Computed values

r2SCAN+U predicts that VLi2O2F (P-3m1, trigonal) has a unit-cell volume of 52.02 Å³, a number of formula units Z of 1 and a volume per atom of 8.670 Å³.

r2SCAN predicts that Ga7Ni5Y (Imm2, orthorhombic) has a unit-cell volume (Z = 2) of 359.3 Å³.

r2SCAN gives CuHgSe2 (I-42d) a unit-cell volume (Z = 4) of 388.3 Å³.

r2SCAN gives LaCoZn3 (Pm-3m) (remark: doubtful) a unit-cell volume (Z = 1) of 96.81 Å³.

PBEsol gives Na2CN2 (C2/m, monoclinic) a unit-cell volume of 129.0 Å³ and a number of atoms in the cell of 10.

PBE gives ordered Ge0.25Si0.75O2 (P312, trigonal) a unit-cell volume of 399.9 Å³ and a number of atoms in the cell of 24.

PET-OMAD-S (machine-learned potential) gives SnPbSTe (Pmmn, orthorhombic) a unit-cell volume (8 atoms) of 226.4 Å³.

r2SCAN predicts that SnAg2 (Cmcm, orthorhombic) has a unit-cell volume (12 atoms) of 238.0 Å³.